r2SCAN+U predicts that rhombohedral CaV<sub>2</sub>O<sub>4</sub> in R3m, No. 160 has an energy separation to the next valence band of the same spin of 0.05 eV.
r2SCAN+U gives triclinic Mn<sub>6</sub>O<sub>5</sub>F<sub>7</sub> in P1, No. 1 an energy separation to the next valence band of the same spin of 0.46 eV.
r2SCAN predicts that PbYbF7 in P21 has an energy separation to the next valence band of the same spin of 0.00 eV and a ΔE to VB top of opposite spin of 0.99 eV.
r2SCAN predicts that orthorhombic Gd<sub>2</sub>W<sub>2</sub>O<sub>9</sub> in Cmcm, No. 63 has an energy separation to the next valence band of the same spin of 0.00 eV.
r2SCAN+rVV10 gives K3La2PuS6 in C2/m an energy separation to the next valence band of the same spin of 0.00 eV and a ΔE to VB top of opposite spin of 1.51 eV.
r2SCAN+U+rVV10 predicts that triclinic C<sub>14</sub>H<sub>26</sub>Mo<sub>2</sub>N<sub>3</sub>NaO<sub>17</sub> in P1, No. 1 has an energy separation to the next valence band of the same spin of 0.61 eV and a ΔE to VB top of opposite spin of 0.05 eV.
r2SCAN+rVV10 predicts that monoclinic NaCuInBr<sub>6</sub> in C2, No. 5 has an energy separation to the next valence band of the same spin of 0.27 eV.
r2SCAN gives cubic Fr<sub>2</sub>TlCuF<sub>6</sub> in Fm-3m, No. 225 an energy separation to the next valence band of the same spin of 0.84 eV.
r2SCAN gives atacamite (Cu<sub>2</sub>(OH)<sub>3</sub>Cl) an energy separation to the next valence band of the same spin of 0.00 eV.
r2SCAN predicts that monoclinic KCuRuF<sub>6</sub> in C2, No. 5 has an energy separation to the next valence band of the same spin of 0.06 eV and a ΔE to VB top of opposite spin of 0.53 eV.
r2SCAN predicts that tetragonal Ag<sub>2</sub>MnGeS<sub>4</sub> in I-4, No. 82 has an energy separation to the next valence band of the same spin of 0.00 eV.
r2SCAN+U gives tetragonal NiAlCrO<sub>4</sub> in P4<sub>1</sub>22, No. 91 an energy separation to the next valence band of the same spin of 0.00 eV.
r2SCAN+U gives tetragonal URb2CsF8 in I-4m2 an energy separation to the next valence band of the same spin of 2.05 eV and a ΔE to VB top of opposite spin of 2.07 eV.
r2SCAN+U gives monoclinic ZnNiAs<sub>2</sub>O<sub>7</sub> in P2<sub>1</sub>/c, No. 14 an energy separation to the next valence band of the same spin of 0.00 eV.
r2SCAN+U predicts that Ra2FePaO6 in Fm-3m has an energy separation to the next valence band of the same spin of 0.00 eV.
r2SCAN+rVV10 gives Rb2AcNpTe4 in P2/m an energy separation to the next valence band of the same spin of 0.21 eV.